First-principles data

InCuGa2O4 in C2/m, #12, neutral vacant Cu site, 32 atoms/cell; DFT-LDA; N(E) within ~0.4 eV of E_F: 0.126 states/eV per atom
Nb2Co7 in Fmmm, #69; r²SCAN; plasma energy ħω_p: 2.91 eV; r.m.s. Fermi speed: 2.03 ×10⁵ m/s; ρ·λ: 14.0 ×10⁻¹⁶ Ω m²; minimum unscreened plasma frequency: 2.85 eV; ħω_p (max): 2.98 eV; figure of merit ρλ along the optimal transport axis: 13.3 ×10⁻¹⁶ Ω m²
Ag2OF2 in C2/m, #12; r²SCAN + spin-orbit coupling; magnetocrystalline anisotropy energy per unit volume: 0.11 MJ/m³; MAE: 0.051 meV per magnetic atom
BaMg2In4Al in R-3m; r²SCAN; size of the Mg NMR quadrupolar coupling C_Q: 1.51 MHz; highest ν_NQR(Mg): 0.454 MHz; principal EFG component V_zz at the Al site: -2.46 ×10²¹ V/m²; asymmetry parameter of the electric field gradient at Al: 0.00; size of the Al NMR quadrupolar coupling C_Q: 8.73 MHz; highest ν_NQR(Al): 2.62 MHz
R-3m GeSb2Te4(0001) on P63mc CdSe(10-10); r²SCAN+rVV10 with HSE06 band edges; VBO (GeSb2Te4 relative to CdSe): 0.94 eV
Ca6PdAg in I4/mmm, #139; r²SCAN; E above hull: 65 meV atom⁻¹; cohesive energy per atom: 2.67 eV per atom; ρ: 2.90 g/cc
chalcopyrite Ga0.5Al0.5P, vacant Al site, growth conditions most conducive to defect formation; r²SCAN with HSE06 band edges (remark: further charges may be stable); formation energy at the VBM for charge state +3: 1.21 eV; formation energy at the VBM for charge state +2: 1.91 eV; formation energy at the VBM for charge state +1: 2.48 eV; formation energy at the VBM for charge state 0: 3.84 eV; formation energy at the VBM for charge state -1: 4.70 eV; formation energy at the VBM for charge state -2: 5.88 eV
BaRhAsO6 in P312, #149; r²SCAN + spin-orbit coupling; magnetocrystalline anisotropy energy per unit volume: -5.04 MJ/m³; MAE: -4.0 meV per magnetic atom
Zr4Ru7P6 in Im-3m, #229; r²SCAN; average QTAIM atomic volume of Zr: 12.4 Å³; average QTAIM atomic volume of Ru: 15.3 Å³; average QTAIM atomic volume of P: 15.6 Å³
LaAgF4(102) surface in P4/mmm, #123; r²SCAN; γ_surf: 0.47 J/m²
SrThP2S8 in P42/mbc, #135, for T = 600 K; r²SCAN+rVV10; third-order anharmonic force in classically sampled thermal configurations as a percent of the harmonic force: 23; percentage of the inverse lifetime of heat-carrying phonons due to four-phonon collisions: 15; Wigner coherence term as a percentage of total κ_L: 19
Bi4Se3O4 in Amm2, #38, -3.6% biaxial strain in (010), no Poisson relaxation; r²SCAN; softest optical mode frequency at q = 0 (negative if unstable): 35.86 cm⁻¹
YHfSi in P4/nmm, #129; r²SCAN; yttrium 4d occupation number per atom: 2.0; E_F-referenced center of mass of the occupied Y 4d partial DOS: -1.75 eV; hafnium 5d occupation number per atom: 3.1; E_F-referenced center of mass of the occupied Hf 5d partial DOS: -1.67 eV; silicon 3p occupation number per atom: 3.2; E_F-referenced center of mass of the occupied Si 3p partial DOS: -2.35 eV
CdHg2Zn2Se5(11-20) surface in R3m, #160, thickness t = 8.4 Å; GGA-PBEsol; surface EA: 4.47 eV
In2NpBr8 in C2/m, #12; r²SCAN+rVV10; valence band effective density of states N_v at 300 K: 1e+20 cm⁻³; splitting between the top valence band and the next same-spin band: 0.01 eV; magnitude of the VBM offset between spin channels: 0.11 eV
C11H6ClN4O3Re in P-1, #2; HSE; calculated smallest direct band-gap energy E_g,dir: 2.25 eV; calculated band gap with SOC: 2.09 eV; calculated lowest direct energy gap with spin–orbit effects: 2.15 eV